First-principles data

r2SCAN meta-GGA gives the (011) BaGa2La2O8Pb surface [P-1] a VBM depth below vacuum of 4.8 eV.